DFT results

Task: estimate the WC result for Ge$_{5}$Si$_{2}$C (Cmm2, #35) (remark: doubtful).
Answer: density of states within about 0.4 eV of the Fermi level 0.107 states/eV per atom

Q: What does r²SCAN give for ScNb3Fe8 (R3m)?
A: The formation energy is -0.06 eV/atom.

Task: estimate the r²SCAN result for NiRh$_{4}$Ir$_{4}$ (I4/mmm, #139).
Answer: magnetic moment 0.00 μB/atom

Q: What does r²SCAN give for Au4ZnGa (Cmc21)?
A: The quadrupole coupling size (Ga) is 29.7 MHz and the highest NQR line (Ga) is 16.8 MHz.

Q: What does MS0 give for CrNi6Al (P4/mmm) (on the lattice of CrNi6Sn)?
A: The magnetic moment is 0.63 μB/atom.

Q: What does r²SCAN give for HfCo$_{4}$P$_{2}$ (P4$_{2}$/mnm, #136)?
A: The largest spin moment within a sphere is 1.13 μB, the mean spin splitting in the top 1 eV of filled states is 0.027 eV, the mean spin splitting in the bottom 1 eV of empty states is 0.027 eV, the largest spin polarisation of a current is 0.0 % and the best other order less best altermagnet is 8.5 meV per magnetic atom.

Q: What does r²SCAN give for YIr3Cu2 (P6/mmm)?
A: The absorption of a small sphere in water (400 to 700 nm) is 14 μm²/μm³ and the absorption of a small sphere in water (700 to 1350 nm) is 3.2 μm²/μm³.

Task: estimate the r²SCAN+rVV10 result for RbNa$_{2}$Hg$_{2}$Br$_{7}$ (Imm2, #44).
Answer: nearest neighbours (Hg–Br) 2.65 Å, nearest neighbours (Na–Br) 2.87 Å and nearest neighbours (Rb–Br) 3.66 Å

Task: estimate the DD-RSH-CAM result for an oxygen vacancy (VO) in indium tellurate (In$_{2}$TeO$_{6}$) (P321, #150) (on the 6g position, fractional coordinates 0.13, 0.59, 0.27) (remark: further charges may be stable).
Answer: transition level above valence band (+2/+1) 3.11 eV, transition level below conduction band (+2/+1) 1.32 eV, transition level above valence band (+1/0) 3.31 eV and transition level below conduction band (+1/0) 1.12 eV

Q: What does PET-MAD-S 1.6 (machine-learned potential) give for MgTcF$_{6}$ (R$\bar{3}$, #148) (under an applied pressure of 10 GPa)?
A: The volume is 10.4 Å³/atom.

Q: What does r²SCAN give for Ti$_{3}$NbN$_{4}$ (Pm$\bar{3}$m, #221) (600 K)?
A: The frequency below which heat is carried (50%) is 118 cm-1 and the frequency below which heat is carried (90%) is 222 cm-1.

Q: What does mBEEF give for orthorhombic PtSi (Pnma) (+3% biaxial strain in the (100) plane)?
A: The calculated band gap is 0.00 eV.
In experiments on unstrained PtSi (B31, Pnma), the band gap is 0 eV (a metal, no gap).

Q: What does HSE06 give for SnMo$_{2}$CGe$_{2}$ (I$\bar{4}$m2, #119)?
A: The volume is 19.1 Å³/atom.

Q: What does PBEsol give for Ga$_{2}$AlNAs$_{2}$ (I$\bar{4}$m2, #119) (under an applied pressure of 10 GPa)?
A: The lowest optical phonon at the zone centre (negative if imaginary) is 51.06 cm⁻¹.

Task: estimate the PBEsol result for Ag3In2Ge (P6/mmm).
Answer: bulk modulus 75 GPa

Task: estimate the r²SCAN+rVV10 result for SrLuAuSe$_{3}$ (P2$_{1}$/m, #11).
Answer: mean Bader charge (Sr) 1.52 e, mean Bader charge (Lu) 1.91 e, mean Bader charge (Au) -0.19 e and mean Bader charge (Se) -1.08 e

Q: What does r²SCAN give for La$_{2}$MgPd$_{4}$P$_{3}$ (P$\bar{4}$m2, #115)?
A: The colour CIELAB (L*) is 71, the colour CIELAB (a*) is 3, the colour CIELAB (b*) is -2 and the colour CIELAB (C*) is 4.

Task: estimate the r²SCAN result for Sc2Pt2Ga3Sn (Cm).
Answer: elastic constant (C46) 0.0 GPa

Q: What does HSE06 give for Pt$_{5}$Pb (Cmmm, #65)?
A: The volume is 16.4 Å³/atom.

Task: estimate the r²SCAN+U shifted to the HSE06 gap result for Sr3FeMoO7 (I4mm).
Answer: calculated onset above band gap 0.93 eV, onset of direct absorption at 10 per μm 2.91 eV, direct absorption at 589 nm 0.19 per μm and efficiency of an ideal solar cell 0.5 μm thick by direct absorption 9.6 %

Q: What does r²SCAN give for Mg$_{3}$Pd$_{12}$In (P4/mmm, #123) (remark: metallic, and in good metals electrons carry most of the heat)?
A: The bulk over shear modulus is 3.52, the longitudinal sound speed is 4.54 km/s, the transverse sound speed is 2.06 km/s, the mean sound speed is 2.32 km/s, the Debye temperature is 278 K and the minimum lattice thermal conductivity is 0.78 W/(m K).

Q: What does r²SCAN+rVV10 give for MgSnGe2Cl8 (P-1)?
A: The hole density of states mass is 1.8 m_e, the effective density of valence states at 300 K is 5.8e+19 per cm³ and the distance to the next valence band is 0.61 eV.

Task: estimate the r²SCAN result for gamma-manganese tetraphosphide (600 K).
Answer: lattice thermal conductivity (a) 22 W/(m K), lattice thermal conductivity (b) 19 W/(m K) and lattice thermal conductivity (c) 17 W/(m K)

Task: estimate the r²SCAN result for Ba$_{2}$Zn$_{4}$In$_{3}$Ge (P$\bar{4}$m2, #115).
Answer: field gradient Vzz (Ba) 3.03 ×10²¹ V/m², field gradient's asymmetry (Ba) 0.89, quadrupole coupling size (Ba) 17.3 MHz, highest NQR line (Ba) 9.73 MHz, field gradient Vzz (Ge) -9.60 ×10²¹ V/m² and field gradient's asymmetry (Ge) 0.00

Task: estimate the r²SCAN result for Ag3Au3In (P63/m).
Answer: bulk modulus 117 GPa

Q: What does AMSET without the carriers' screening of phonons (r²SCAN's bands fitted to HSE06's, with spin-orbit coupling) give for Bi3AlS6 (P21/m) (temperature: 600, bands: hse06, carriers: holes, doping: 19)?
A: The mobility of holes at 600 K by AMSET is 2 cm²/(V s), the mobility of holes at 600 K by AMSET along the second-best axis is 3 cm²/(V s), the share of polar phonons in the pure crystal's scattering of holes at 600 K is 90 %, the rate at which polar phonons scatter holes in the pure crystal at 600 K is 472.3 per ps, the mobility with 10¹⁹ holes per cm³ at 600 K by AMSET is 2 cm²/(V s) and the conductivity with 10¹⁹ holes per cm³ at 600 K by AMSET is 3 S/cm.

Task: estimate the r²SCAN+rVV10 result for AuSbO (P21/c).
Answer: magnetic moment 0.00 μB/atom

Q: What does r²SCAN give for Ba$_{2}$Cu$_{6}$As$_{3}$ (P$\bar{6}$2m, #189)?
A: The formation energy is -0.48 eV/atom.

Task: estimate the r²SCAN+rVV10 result for Co$_{2}$AlSi$_{2}$ (0001) (P$\bar{3}$m1)/NiGe (101) (Pnma).
Answer: work of separation 2.91 J/m², shortest distance across 2.14 Å and contact potential 0.42 eV

Q: What does r²SCAN+SOC give for ScCu$_{3}$ (Fm$\bar{3}$m, #225)?
A: The volume is 13.9 Å³/atom.

Task: estimate the PBEsol+D3(BJ) result for Mg5SSe4 (Immm).
Answer: calculated smallest direct gap 1.766 eV

Q: What does PBEsol give for ordered In$_{0.4}$Ga$_{0.4}$Al$_{0.2}$As (Imm2, #44)?
A: The lowest optical phonon at the zone centre (negative if imaginary) is 44.75 cm⁻¹, the mean lattice thermal conductivity at 300 K is 13.02 W/(m K) and the mean lattice thermal conductivity at 300 K with a single isotope of each element is 13.07 W/(m K).